Simulation summary

Crystal & Space group & System & expt. & Method & Result \\
\hline
Nb$_2$GeSi$_2$As & No. 99 & - & - & a learned potential, harmonic, on a structure that the potential relaxed and DFT didn't & ratio of the lowest phonon gap's upper edge to its lower (1 if there is no gap) by a learned potential 1; zero-point energy by a learned potential 45.0 meV per atom; vibrational entropy at 298 K by a learned potential 147.6 J/(mol K) \\
PbZn₁₅Ta₈N₂₄ & P1 & element: Pb & - & a learned potential, harmonic, on a structure that the potential relaxed and DFT didn't & ratio of the lowest phonon gap's upper edge to its lower (1 if there is no gap) by a learned potential 1.21; zero-point energy by a learned potential 65.9 meV per atom; vibrational entropy at 298 K by a learned potential 1046 J/(mol K); mean frequency of Pb's vibrations by a learned potential 93 cm⁻¹; root-mean-square displacement of Pb along one axis at 298 K by a learned potential 0.092 Å \\
HBO$_2$ & No. 1 & - & HBO2 (phase not stated): standard entropy = 40 J/(mol K) (298.15 K) & a learned potential, harmonic, on a structure that the potential relaxed and DFT didn't & ratio of the lowest phonon gap's upper edge to its lower (1 if there is no gap) by a learned potential 1.01; zero-point energy by a learned potential 177.0 meV per atom; vibrational entropy at 298 K by a learned potential 30.4 J/(mol K) \\
HgB$_2$S$_2$ & No. 164 & element: Hg & - & a learned potential, harmonic, on a structure that the potential relaxed and DFT didn't & ratio of the lowest phonon gap's upper edge to its lower (1 if there is no gap) by a learned potential 1.3; zero-point energy by a learned potential 77.4 meV per atom; vibrational entropy at 298 K by a learned potential 114.0 J/(mol K); mean frequency of Hg's vibrations by a learned potential 48 cm⁻¹ \\
ZnMg$_{11}$La & No. 12 & element: La & - & a learned potential, harmonic, on a structure that the potential relaxed and DFT didn't & ratio of the lowest phonon gap's upper edge to its lower (1 if there is no gap) by a learned potential 1; zero-point energy by a learned potential 31.1 meV per atom; vibrational entropy at 298 K by a learned potential 434 J/(mol K); mean frequency of La's vibrations by a learned potential 81 cm⁻¹; root-mean-square displacement of La along one axis at 298 K by a learned potential 0.101 Å \\
V7Rh & Im-3m & - & - & a learned potential, harmonic, on a structure that the potential relaxed and DFT didn't & ratio of the lowest phonon gap's upper edge to its lower (1 if there is no gap) by a learned potential 1; zero-point energy by a learned potential 39.7 meV per atom; vibrational entropy at 298 K by a learned potential 212.0 J/(mol K) \\
YSi$_2$N$_3$ & No. 52 & - & - & PET-MAD, harmonic, on a structure that the potential relaxed and DFT didn't & ratio of the lowest phonon gap's upper edge to its lower (1 if there is no gap) by a learned potential 1.09; zero-point energy by a learned potential 86.1 meV per atom; vibrational entropy at 298 K by a learned potential 94.2 J/(mol K) \\
CuGaGeP3 & C2 & - & - & a learned potential, harmonic, on a structure that the potential relaxed and DFT didn't & ratio of the lowest phonon gap's upper edge to its lower (1 if there is no gap) by a learned potential 1.05; zero-point energy by a learned potential 45.8 meV per atom; vibrational entropy at 298 K by a learned potential 157.8 J/(mol K) \\
MoSc$_2$N & No. 129 & - & - & PET-MAD, harmonic, on a structure that the potential relaxed and DFT didn't & ratio of the lowest phonon gap's upper edge to its lower (1 if there is no gap) by a learned potential 1; zero-point energy by a learned potential 52.4 meV per atom; vibrational entropy at 298 K by a learned potential 89.2 J/(mol K) \\
Mn$_2$BaO$_4$ & No. 11 & - & - & a learned potential, harmonic, on a structure that the potential relaxed and DFT didn't & ratio of the lowest phonon gap's upper edge to its lower (1 if there is no gap) by a learned potential 1; zero-point energy by a learned potential 61.8 meV per atom; vibrational entropy at 298 K by a learned potential 144.9 J/(mol K) \\
SnCd$_{12}$Mg$_2$Sr$_6$As$_{14}$ & No. 147 & element: Sn & - & a learned potential, harmonic, on a structure that the potential relaxed and DFT didn't & ratio of the lowest phonon gap's upper edge to its lower (1 if there is no gap) by a learned potential 1.23; zero-point energy by a learned potential 23.7 meV per atom; vibrational entropy at 298 K by a learned potential 1410 J/(mol K); mean frequency of Sn's vibrations by a learned potential 58 cm⁻¹; root-mean-square displacement of Sn along one axis at 298 K by a learned potential 0.172 Å \\
Cd$_2$Cu$_2$O$_5$ & No. 33 & - & - & PET-MAD, harmonic, on a structure that the potential relaxed and DFT didn't & ratio of the lowest phonon gap's upper edge to its lower (1 if there is no gap) by a learned potential 1.04; zero-point energy by a learned potential 61.5 meV per atom; vibrational entropy at 298 K by a learned potential 199.8 J/(mol K) \\